Calculated properties

At the SevenNet-0 (machine-learned potential) level, Mn3PtN (manganese platinum nitride) (P-4m2, #115) (remark: doubtful) shows a cell volume V (5 atoms) of 61.47 Å³.
At the PBE+D3(BJ) level, antimony triiodide (P-31m, #162) shows a unit cell volume (Z = 2) of 324.1 Å³.